First-principles data

## Bi₂NiO₆ (bismuth nickel oxide) (No. 136)
r²SCAN+U results
net moment per formula unit: 0.00 μB